| compound | symmetry | functional | Fröhlich α (electrons) | Eb (electron polaron) [meV] | electron polaron mass [m_0] | Fröhlich α (holes) | E_bind of the hole polaron [meV] | m_pol (holes) [m_0] |
|---|---|---|---|---|---|---|---|---|
| ZnInRhO4 | Imma, no. 74 | r2SCAN meta-GGA | 1.12 | 62 | 0.64 | 2.30 | 130 | 3.4 |
| ZrOSe | P213, no. 198 | r2SCAN meta-GGA | 1.09 | 56 | 1.1 | 1.04 | 53 | 1.2 |